First-principles data

With r²SCAN, we obtain for SrAgAu2Ga in I-4m2 a L* value of 87, a CIELAB a* of -1, a b* (CIELAB color) of 6 and a C* value in CIELAB color space of 6. Calculations on Sc3Pt2Au3 in P-62m with r²SCAN yield a L* value of 77, a CIELAB a* of -3, a b* (CIELAB color) of 6 and a C* value in CIELAB color space of 7.